First-principles data

PBE+U run on Li2MnCu2O4 [Cmcm, orthorhombic] finished: unit cell volume = 388.4 Å³, number of atoms in the cell = 36, volume per atom = 10.79 Å³
HSEsol run on Ag2Zn3Al3 [R32, rhombohedral] finished: conventional cell volume (hexagonal axes) = 377.5 Å³, number of atoms in the cell = 24
r2SCAN meta-GGA run on CuGaSeS [P4/mmm, tetragonal] finished: unit cell volume (Z = 1) = 68.10 Å³
GGA-PBEsol run on Pb2Cd2SSe3 [Pm] finished: cell volume = 196.3 Å³, number of atoms in the cell = 8
HSE06 hybrid DFT run on Sr2MgH6 [P-3m1, trigonal] finished: unit cell volume (9 atoms) = 108.4 Å³
MS0 run on SrCaAuAg [F-43m, cubic] finished: unit-cell volume (16 atoms) = 425.7 Å³
DFT-LDA run on SnPS3 [R-3] finished: unit cell volume (hexagonal axes) = 675.6 Å³, number of atoms in the cell = 30
r2SCAN meta-GGA run on YC6 [Pm-3m, cubic] (remark: doubtful) finished: volume of the unit cell (Z = 1) = 66.92 Å³, volume per atom = 9.561 Å³
MACE-MPA-0 (machine-learned potential) run on YInAl2N4 [Pmmm] finished: cell volume V (Z = 1) = 92.71 Å³, volume per atom = 11.59 Å³
WC run on zinc-blende germanium carbide finished: unit-cell volume = 96.24 Å³, number of formula units Z = 4
r2SCAN+rVV10 run on KAcTe2 [R-3m, rhombohedral] finished: cell volume V (hexagonal axes) = 490.1 Å³, number of atoms in the cell = 12
GGA-PBEsol run on ZrSc2Pt3Hg3 [Amm2, orthorhombic] finished: unit cell volume = 337.2 Å³, number of formula units Z = 2
HSE06 hybrid DFT run on BeZnSi2As4 [Pc, monoclinic] finished: cell volume = 323.7 Å³, number of atoms in the cell = 16
r2SCAN meta-GGA run on Tm2Ni4InGa [Pmm2, orthorhombic] finished: unit-cell volume = 130.2 Å³, number of atoms in the cell = 8, volume per atom = 16.28 Å³
GGA-PBE run on TaNbN2 [P3m1, trigonal] finished: conventional cell volume = 129.7 Å³, number of formula units Z = 3
r2SCAN+rVV10 run on LaNiZnAl [R3m, rhombohedral] finished: volume of the unit cell (hexagonal axes, 12 atoms) = 237.7 Å³, volume per atom = 19.81 Å³
GFN1-xTB (tight binding) run on In2Ga2P3As [R3m] finished: unit-cell volume (hexagonal axes) = 584.2 Å³, number of formula units Z = 3, volume per atom = 24.34 Å³
r2SCAN meta-GGA run on Sr2PtAu [P4/mmm] finished: unit cell volume = 104.5 Å³, number of atoms in the cell = 4, volume per atom = 26.12 Å³
r2SCAN+rVV10 run on KCrSnS4 [Pm] finished: unit cell volume = 169.0 Å³, number of formula units Z = 1
r2SCAN meta-GGA run on Na3Nd5Se8 [R-3m] finished: unit cell volume (hexagonal axes, 48 atoms) = 1284 Å³, volume per atom = 26.75 Å³
GGA-PBE run on Pb3Ge2Se5 [R-3m, rhombohedral] finished: cell volume V (hexagonal axes, Z = 3) = 810.9 Å³, volume per atom = 27.03 Å³
PET-MAD-S 1.6 (machine-learned potential) run on GaAl3P3As [P3m1, trigonal] finished: unit-cell volume = 168.6 Å³, number of formula units Z = 1
r2SCAN meta-GGA run on In6P2AsSb3 [Pmm2] finished: unit cell volume = 368.5 Å³, number of formula units Z = 1
HSEsol run on HfIBr2 [Amm2] finished: unit cell volume = 572.0 Å³, number of atoms in the cell = 16